Compound & Space group & Functional & Result \\
\hline
ordered Mg₀.₅Zn₀.₅Se & P1, triclinic & PET-MAD-S 1.6 (machine-learned potential) & unit cell volume (8 atoms) 196.2 Å³; volume per atom 24.53 Å³ \\
disodium cyanamide (Na₂CN₂) & C2/m, monoclinic & PET-MAD-S 1.6 (machine-learned potential) & unit cell volume (Z = 2) 128.3 Å³; volume per atom 12.83 Å³ \\
Pd₄SiGe & P6̄m2, hexagonal & DFT-PBEsol & volume of the unit cell 85.59 Å³; number of formula units Z 1; volume per atom 14.26 Å³ \\
TiCo & Pm3̄m, cubic & DFT-PBEsol & cell volume V 25.33 Å³; number of atoms in the cell 2; volume per atom 12.66 Å³ \\
AuGa₃ & Pm3̄n, cubic & DFT-PBE & unit-cell volume (Z = 2) 150.6 Å³ \\
Ni₅V₂O₉F₃ & P1, triclinic & r2SCAN+rVV10 & volume of the unit cell 203.3 Å³; number of formula units Z 1 \\
B19 WIr & Pmma, orthorhombic & r2SCAN+D3(BJ) & volume of the unit cell (4 atoms) 58.89 Å³; volume per atom 14.72 Å³ \\
BaPtSn & P213 & DFT-r2SCAN & unit cell volume 365.5 Å³; number of atoms in the cell 12 \\
Sc₃HfN₄ & Cmmm, orthorhombic & MACE-MPA-0 (machine-learned potential) & cell volume V (Z = 2) 183.2 Å³ \\
yttrium monosilicide (YSi) & Pnma, orthorhombic & DFT-r2SCAN & conventional cell volume (Z = 4) 173.7 Å³; volume per atom 21.71 Å³ \\
Sc₃GaN₄ & R3̄m, rhombohedral & PET-MAD-S 1.6 (machine-learned potential) & unit cell volume (hexagonal axes) 258.7 Å³; number of formula units Z 3; volume per atom 10.78 Å³ \\
Rb3TaSe4 & I-43m & AM05 & unit cell volume 588.2 Å³; number of formula units Z 2 \\
HfAuGa & P6̄2m, hexagonal & DFT-r2SCAN & unit cell volume 162.5 Å³; number of formula units Z 3 \\
Sc₂CoCrO₆ & R3̄, rhombohedral & BEEF-vdW & unit cell volume (hexagonal axes, Z = 3) 315.9 Å³ \\
Y6Al2N & Fm-3m & DFT-r2SCAN & cell volume 887.0 Å³; number of formula units Z 4 \\
CsCl-type YIr & - & DFT-PBEsol & cell volume 38.79 Å³; number of formula units Z 1 \\
YFe₂Si₂ & I4/mmm, tetragonal & PET-OMAD-S (machine-learned potential) & unit cell volume 144.8 Å³; number of formula units Z 2 \\
ScInSn & Cmcm, orthorhombic & DFT-PBEsol & volume of the conventional unit cell 270.1 Å³; number of formula units Z 4; volume per atom 22.51 Å³ \\
RbKSeS & P3m1, trigonal & MS2 & volume of the unit cell (4 atoms) 139.6 Å³ \\
SrLu₂S₂H₄ & I4/mmm, tetragonal & CHGNet 0.3.0 (machine-learned potential) & cell volume (Z = 2) 261.6 Å³; volume per atom 14.53 Å³ \\
VNiSi₂ & Immm, orthorhombic & DFT-r2SCAN & unit cell volume 582.2 Å³; number of formula units Z 12; volume per atom 12.13 Å³ \\
aluminum arsenite (AlAsO₃) & R3̄, rhombohedral & DFT-r2SCAN & volume of the unit cell (hexagonal axes, 30 atoms) 391.8 Å³; volume per atom 13.06 Å³ \\
Co₄IrAl₅ & C2/m, monoclinic & DFT-r2SCAN & unit cell volume 235.1 Å³; number of atoms in the cell 20 \\
BaHg₂Tl₆ & P3̄1m, trigonal & DFT-r2SCAN & cell volume (9 atoms) 273.6 Å³ \\